First-principles data

Compound & Space group & Method & Remark & E_f [eV per atom] \\
\hline
HfZrTa2Se8 & C2/m & optB88-vdW & doubtful: it includes the strain energy of another functional's geometry & -1.06 \\